r2SCAN+rVV10 gives AgSb5Te4 (R-3m, No. 166) a volume of 29 Å³/atom. hybrid DFT (HSE06) gives Ba2BN2H3 (P3m1, No. 156) a theoretical minimum direct energy gap of 4.08 eV.